crystal & space group & method & cell volume V [Å³] & number of atoms in the cell & volume per atom [Å³] \\
\hline
hexagonal MgW$_2$CN$_2$ & No. 194 & r2SCAN & 119.2 & 12 & 9.930 \\